Calculated properties

Calculations on GaAl5P5As [Cm] (+2% biaxial strain in the (001) plane) with r²SCAN yield a frequency of the lowest Γ-point optical mode (negative values denote imaginary frequencies) of 90.44 cm-1, an average high-frequency dielectric constant of 7.903 and a mean long-wavelength refractive index of 2.811.

Calculations on rhombohedral Ag3Ni2 [R-3m] with MACE-MPA-0 (machine-learned potential) yield a frequency of the lowest Γ-point optical mode (negative values denote imaginary frequencies) of 46.09 cm-1.

With DFT-LDA, we obtain for hexagonal HfS4W [P-6m2] a frequency of the lowest Γ-point optical mode (negative values denote imaginary frequencies) of 23.85 cm-1.

With optB88-vdW, we obtain for MgHfAg4 [Cmmm] a frequency of the lowest Γ-point optical mode (negative values denote imaginary frequencies) of 26.15 cm-1.